Computed values

1. ordered In₀.₅Ga₀.₂₅Al₀.₂₅P (I4̄): PET-OMat-S+D3(BJ) (machine-learned potential) volume per atom 22.7 Å³ per atom